Calculated properties

We ran DFT-PBE on NaSiP (R3m, rhombohedral) and found that its unit cell volume (hexagonal axes) is 189.5 Å³ and its number of formula units Z is 3.

We ran PBE0 on ZrPb3F10 (Pnma, orthorhombic) and found that its unit cell volume (Z = 4) is 828.2 Å³ and its volume per atom is 14.79 Å³.

When Be2Ni3CoMnSi (P-4m2, tetragonal) is calculated with DFT-r2SCAN, the unit cell volume is 159.8 Å³ and the number of atoms in the cell is 16.

When Al6Ni4Nd (P-6m2, hexagonal) is calculated with DFT-r2SCAN, the unit cell volume is 162.4 Å³, the number of atoms in the cell is 11 and the volume per atom is 14.76 Å³.

We ran r2SCAN+rVV10 on gold(III) bromide (P2_1/c, monoclinic) and found that its unit cell volume is 481.8 Å³ and its number of formula units Z is 4.

We ran DFT-r2SCAN on TiCaB4 (P6/mmm, hexagonal) and found that its unit cell volume (Z = 1) is 61.05 Å³ and its volume per atom is 10.18 Å³.

When ZnLu2BaSe5 (I4/mcm, tetragonal) is calculated with DFT-r2SCAN, the unit cell volume (36 atoms) is 883.3 Å³ and the volume per atom is 24.54 Å³.

We ran r2SCAN+rVV10 on Sn2S3 (P21/m) and found that its unit cell volume (Z = 2) is 241.9 Å³ and its volume per atom is 24.19 Å³.

We ran DFT-PBEsol on Au2AlAsSe4 (I-4) and found that its unit cell volume (Z = 2) is 405.1 Å³ and its volume per atom is 25.32 Å³.

When AlAgZr (P-6m2, hexagonal) is calculated with DFT-PBEsol, the unit cell volume (Z = 1) is 54.54 Å³ and the volume per atom is 18.18 Å³.

We ran DFT (LDA) on cadmium oxide (Fm-3m, cubic) and found that its unit cell volume is 101.7 Å³, its number of formula units Z is 4 and its volume per atom is 12.72 Å³.

When AlIn2P3 (P3m1, trigonal) is calculated with DFT-PBEsol, the unit cell volume (Z = 1) is 142.0 Å³.

When YbTe (Fm-3m) is calculated with r2SCAN+rVV10, the unit cell volume (Z = 4) is 241.4 Å³.

We ran HISS+SOC on Ru5FeTi3Si3 (Imm2, orthorhombic) and found that its unit cell volume is 304.0 Å³, its number of atoms in the cell is 24 and its volume per atom is 12.67 Å³.

We ran DFT-PBEsol on ZnCaAs (C2/m, monoclinic) and found that its unit cell volume is 264.5 Å³ and its number of atoms in the cell is 12.

We ran DFT-r2SCAN on Sc8Fe2Au (C2/m) and found that its unit cell volume (22 atoms) is 462.9 Å³.